Computed values

Compound; Space group; Method; Surface energy [J/m^2]
Cu2MgSiTeSe3 (111) surface; Cm, no. 8; DFT (r2SCAN); 0.43